Calculations on Se on Si's site next to interstitial O in diamond cubic Si (Fd-3m) with HSE yield an ε(2+/1+) − E$_v$ of 0.60 eV, an E$_c$ − ε(2+/1+) of 0.54 eV, an ε(1+/0) − E$_v$ of 0.96 eV and an E$_c$ − ε(1+/0) of 0.18 eV.

With r²SCAN with HSE06 band edges, we obtain for Al on Si's site in MgGa2SiN4 (I-42m) an ε(0/1−) − E$_v$ of 0.88 eV and an E$_c$ − ε(0/1−) of 3.32 eV.

Calculations on N$_{\mathrm{i}}$ in h-BN with r²SCAN+rVV10 with HSE06 band edges yield an ε(1+/0) − E$_v$ of 0.59 eV, an E$_c$ − ε(1+/0) of 4.93 eV, an ε(0/1−) − E$_v$ of 2.11 eV, an E$_c$ − ε(0/1−) of 3.41 eV, an ε(1−/3−) − E$_v$ of 3.58 eV and an E$_c$ − ε(1−/3−) of 1.94 eV.

With r²SCAN+rVV10 with HSE06 band edges, we obtain for C$_{\mathrm{Sb}}$ in Ga1 K6 Na3 Sb4 (No. 194) (6h site at (0.48, 0.96, 0.25)) an ε(2+/1+) − E$_v$ of 0.29 eV, an E$_c$ − ε(2+/1+) of 1.09 eV, an ε(0/1−) − E$_v$ of 1.12 eV and an E$_c$ − ε(0/1−) of 0.26 eV.

With HSE, we obtain for N on Al's site in Ga3AlN4 (Pm) an ε(1−/2−) − E$_v$ of 3.51 eV and an E$_c$ − ε(1−/2−) of 0.21 eV.

Calculations on Mg$_{\mathrm{i}}$ in Mg6 O8 Ti1 (No. 225) with HSE (remark: further charges may be stable) yield an ε(2+/1+) − E$_v$ of 4.30 eV and an E$_c$ − ε(2+/1+) of 1.17 eV.

Calculations on an O$_{\mathrm{C}}$-Sc$_{\mathrm{Si}}$ pair in 4H-SiC with r²SCAN yield an ε(1+/0) − E$_v$ of 2.05 eV and an ε(0/1−) − E$_v$ of 2.27 eV.

With HSE, we obtain for N$_{\mathrm{O}}$ in Li2 O4 Rb2 Si1 (No. 2) (crystallographic site 2i, (x, y, z) = (0.14, 0.36, 0.61)) an ε(2+/1+) − E$_v$ of 0.41 eV, an E$_c$ − ε(2+/1+) of 5.32 eV, an ε(1+/0) − E$_v$ of 1.00 eV, an E$_c$ − ε(1+/0) of 4.73 eV, an ε(0/1−) − E$_v$ of 2.85 eV and an E$_c$ − ε(0/1−) of 2.88 eV.

With HSE, we obtain for Ga$_{\mathrm{i}}$ in Ga1 In1 N2 (No. 122) (remark: further charges may be stable) an ε(3+/2+) − E$_v$ of 1.41 eV, an E$_c$ − ε(3+/2+) of 0.09 eV, an ε(2+/1+) − E$_v$ of 1.46 eV, an E$_c$ − ε(2+/1+) of 0.04 eV, an ε(1+/0) − E$_v$ of 1.49 eV and an E$_c$ − ε(1+/0) of 0.01 eV.

With HSE, we obtain for F$_{\mathrm{Se}}$ in rock-salt MgSe (No. 225) an ε(1+/0) − E$_v$ of 2.64 eV and an E$_c$ − ε(1+/0) of 0.01 eV.

Calculations on Cu$_{\mathrm{i}}$ in rhombohedral BaTiO$_3$ with DD-RSH-CAM (remark: further charges may be stable) yield an ε(3+/2+) − E$_v$ of 0.87 eV, an E$_c$ − ε(3+/2+) of 4.35 eV, an ε(2+/1+) − E$_v$ of 3.90 eV and an E$_c$ − ε(2+/1+) of 1.32 eV.

With r²SCAN with HSE06 band edges, we obtain for P on Si's site in tetragonal SiS2 (I-42d) an ε(1+/0) − E$_v$ of 2.66 eV, an E$_c$ − ε(1+/0) of 1.55 eV, an ε(0/1−) − E$_v$ of 2.69 eV and an E$_c$ − ε(0/1−) of 1.51 eV.

With r²SCAN with HSE06 band edges, we obtain for Bi$_{\mathrm{i}}$ in zircon-type BiVO$_4$ (remark: further charges may be stable) an ε(3+/2+) − E$_v$ of 3.10 eV and an E$_c$ − ε(3+/2+) of 0.65 eV.

Calculations on an As$_{\mathrm{Si}}$-N$_{\mathrm{O}}$ pair in quartz (SiO$_2$) (No. 154) with r²SCAN yield an ε(1+/0) − E$_v$ of 0.79 eV.

With r²SCAN with HSE06 band edges, we obtain for Te$_{\mathrm{Bi}}$ in Bi1 Ho1 Pd1 (No. 216) (remark: 4f levels left out) an ε(1+/0) − E$_v$ of 0.14 eV and an E$_c$ − ε(1+/0) of 0.00 eV.

Calculations on Cl on O's site in PbB4O7 (Pmn21) (site 2a at 0 0.76 0.39) with DD-RSH-CAM (remark: further charges may be stable) yield an ε(1+/1−) − E$_v$ of 6.31 eV and an E$_c$ − ε(1+/1−) of 0.57 eV.